DFT results

compound; symmetry; system; measured; functional; remark; result
Y6AlSnC2; Fm-3m; -; -; HSE06; -; "near-Fermi-level density of states (DOS, window half-width ≈ 0.2 eV) 0.251 states/eV per atom; isotropic shear modulus μ (Hill approximation) 72.66 GPa; modulus of elasticity (Hill average) 170.4 GPa; elastic constant C11 194.4 GPa; elastic constant C12 32.84 GPa; elastic constant C44 67.71 GPa"
tetragonal Au1 Mg4 Zn1; No. 97; -; -; r2SCAN; -; ΔH_f -0.3 eV atom⁻¹
orthorhombic Ag1 Mg2 Sn2; No. 65; -; -; r2SCAN; -; "average Bader volume of Mg 6.9 Å³; average Bader volume of Ag 32.4 Å³; average Bader volume of Sn 32.6 Å³"
C10H6Se2; P-1; at 0.5 GPa; -; TPSSh; -; calculated band-gap energy 2.9 eV
α-Sn; No. 227; -; cohesive energy = 303 kJ/mol (diamond structure); the RPA on formation and cohesion (on r2SCAN's orbitals); -; RPA atomization energy per atom 3.34 eV atom⁻¹
a-O₀.₆₆₆₇Hf₀.₁₆₆₇Si₀.₁₆₆₇; -; Ce incorporated on the Hf site, site-averaged, E_F at VBM, μ from fcc Ce and hcp Hf; -; r2SCAN; "the same calculation in HSE06 failed its lab check; a learned potential made the glass; a lower structure may be missing"; defect formation enthalpy in charge state -1 3.39 eV
a-O₀.₆In₀.₄; -; Al incorporated on the In site, averaged over sites; -; HSE06; "this method missed its lab check; a learned potential made the glass; often inside a band"; "vertical trap level above the valence band edge for q = +1 → 0 2.16 eV; E_CBM − ε_vert(+1→0) 0.00 eV"
RaMgSbH; P3m1; -; -; r2SCAN+SOC; -; calculated E_g (direct) 2.302 eV